Calculated properties

Crystal, Symmetry, Method, Remark, TO(Γ) frequency [1/cm], measured
CuAs2O4, P42/mbc, HSE06+D3, the highest polar mode's, 785, -
geikielite (MgTiO3), R-3, B3LYP, the highest polar mode's, 714, -
rock-salt potassium iodide, -, r²SCAN0, -, 100, zone-centre TO phonon = 101 cm⁻¹ (table mostly at 300 K)
alpha-bismuth telluride, -, r²SCAN+D3, the highest polar mode's, 136, -
sodium chloride, -, HSE06+D3, -, 188, zone-centre TO phonon = 21.1 meV (300 K)
γ-CuBr, F-43m, PBEsol, -, 144, zone-centre TO phonon = 127 cm⁻¹